Simulation summary

Compound & Space group & Functional & r2SCAN Sommerfeld coefficient [mJ/(mol K²)] \\
\hline
YNb4TcOs4 & P4/mmm & r2SCAN with the coupling to phonons & 23.10 \\
PtCaSi$_3$ & #107 & r2SCAN with the coupling to phonons & 4.88 \\
Au$_2$Ra$_3$ & #166 & r2SCAN with the coupling to phonons & 4.07 \\
fluorite-type rhodium dihydride & - & r2SCAN with the coupling to phonons & 2.37 \\
Th3ScPb3Bi & R3m & r2SCAN with the coupling to phonons & 4.63 \\
Al$_2$CuPt & #225 & r2SCAN with the coupling to phonons & 2.73 \\
zirconium silicon sulfide & #129 & r2SCAN with the coupling to phonons & 0.88 \\
Th2Re3Al & P63/mmc & r2SCAN with the coupling to phonons & 16.24 \\